Calculated properties

We ran r²SCAN+rVV10 on LaBi₂O₄I (No. 123) and found that its conventional cell volume (8 atoms) is 154.2 Å³ and its volume per atom is 19.28 Å³.